Calculated properties

## YMgAg (P-62m)
PBE results
unit cell volume: 213.7 Å³
number of formula units Z: 3
volume per atom: 23.74 Å³

## calcium monocarboaluminate (Ca₄Al₂(CO₃)(OH)₁₂·5H₂O)
r²SCAN+rVV10 results
unit cell volume (Z = 1): 414.0 Å³
volume per atom: 8.450 Å³

## MoS₂Se₂W (#6)
PET-OMat-S+D3(BJ) (machine-learned potential) results
cell volume (6 atoms): 111.7 Å³
volume per atom: 18.61 Å³

## BaBr₆CsKMn (#156)
r²SCAN results
unit cell volume: 409.3 Å³
number of atoms in the cell: 10

## scandium chloride (ScCl₃) (#148)
r²SCAN+D3(BJ) results
unit cell volume (hexagonal axes, Z = 6): 612.8 Å³
volume per atom: 25.53 Å³

## GaIn₂PSb₂ (#119)
r²SCAN results
unit cell volume (Z = 2): 357.3 Å³

## CoK₂O₆Te₂ (#12)
PBE+U results
unit cell volume (22 atoms): 380.8 Å³
volume per atom: 17.31 Å³

## BaGa₂Se₆Si (#1)
LDA results
volume of the unit cell: 248.6 Å³
number of formula units Z: 1
volume per atom: 24.86 Å³